Calculated properties

1. GaMnCa2S5 (space group Cmc21), at T = 600 K: r²SCAN cutoff frequency for 50% of the phonon heat transport in 100 nm grains 72 cm⁻¹, cutoff frequency for 90% of the phonon heat transport in 100 nm grains 179 cm⁻¹
2. bradleyite (Na3MgCO7P), at T = 300 K: r²SCAN cutoff frequency for 50% of the phonon heat transport in 100 nm grains 71 cm⁻¹, cutoff frequency for 90% of the phonon heat transport in 100 nm grains 222 cm⁻¹
3. ordered Ca2Ge0.5Si0.5 (space group R-3m), at T = 600 K: r²SCAN cutoff frequency for 50% of the phonon heat transport in 100 nm grains 84 cm⁻¹, cutoff frequency for 90% of the phonon heat transport in 100 nm grains 170 cm⁻¹
4. MnBiS2Br (space group C2/m), at T = 300 K: r²SCAN cutoff frequency for 50% of the phonon heat transport in 100 nm grains 43 cm⁻¹, cutoff frequency for 90% of the phonon heat transport in 100 nm grains 147 cm⁻¹
5. Ag3F8 (space group P21/c), at T = 300 K: r²SCAN cutoff frequency for 50% of the phonon heat transport in 100 nm grains 45 cm⁻¹, cutoff frequency for 90% of the phonon heat transport in 100 nm grains 177 cm⁻¹
6. Sn2MnSr2O8 (space group C2/m), at T = 300 K: r²SCAN+U cutoff frequency for 50% of the phonon heat transport in 100 nm grains 75 cm⁻¹, cutoff frequency for 90% of the phonon heat transport in 100 nm grains 181 cm⁻¹
7. In2O(PO4) (space group P-1), at 300 K: r²SCAN cutoff frequency for 50% of the phonon heat transport in 100 nm grains 64 cm⁻¹, cutoff frequency for 90% of the phonon heat transport in 100 nm grains 217 cm⁻¹
8. PdMgLa2O6 (space group R-3), at T = 300 K: r²SCAN cutoff frequency for 50% of the phonon heat transport in 100 nm grains 110 cm⁻¹, cutoff frequency for 90% of the phonon heat transport in 100 nm grains 470 cm⁻¹
9. K2SrCeSe4 (space group P2/m), at 600 K: r²SCAN+rVV10 cutoff frequency for 50% of the phonon heat transport in 100 nm grains 58 cm⁻¹, cutoff frequency for 90% of the phonon heat transport in 100 nm grains 123 cm⁻¹
10. hexagonal NiSe (space group P63/mmc), at T = 300 K: r²SCAN cutoff frequency for 50% of the phonon heat transport in 100 nm grains 106 cm⁻¹, cutoff frequency for 90% of the phonon heat transport in 100 nm grains 166 cm⁻¹
11. ThB4O8 (space group C2/c), at T = 300 K: r²SCAN cutoff frequency for 50% of the phonon heat transport in 100 nm grains 172 cm⁻¹, cutoff frequency for 90% of the phonon heat transport in 100 nm grains 507 cm⁻¹
12. SiSeS (space group P21/c), at T = 300 K: r²SCAN+rVV10 cutoff frequency for 50% of the phonon heat transport in 100 nm grains 52 cm⁻¹, cutoff frequency for 90% of the phonon heat transport in 100 nm grains 203 cm⁻¹
13. IrSe2F (space group R3m), at T = 300 K: r²SCAN+rVV10 cutoff frequency for 50% of the phonon heat transport in 100 nm grains 66 cm⁻¹, cutoff frequency for 90% of the phonon heat transport in 100 nm grains 148 cm⁻¹
14. SbTeI (space group C2/m), at 600 K: r²SCAN+rVV10 cutoff frequency for 50% of the phonon heat transport in 100 nm grains 33 cm⁻¹, cutoff frequency for 90% of the phonon heat transport in 100 nm grains 123 cm⁻¹
15. CoTi4(PO4)6 (space group R-3), at 300 K: r²SCAN+U cutoff frequency for 50% of the phonon heat transport in 100 nm grains 75 cm⁻¹, cutoff frequency for 90% of the phonon heat transport in 100 nm grains 299 cm⁻¹
16. IrCrF6 (space group R-3), at T = 600 K: r²SCAN+U cutoff frequency for 50% of the phonon heat transport in 100 nm grains 78 cm⁻¹, cutoff frequency for 90% of the phonon heat transport in 100 nm grains 200 cm⁻¹